SrZn3In (I4mm, no. 107) | r²SCAN | worst-axis ρ0λ 14.3 ×10⁻¹⁶ Ω m²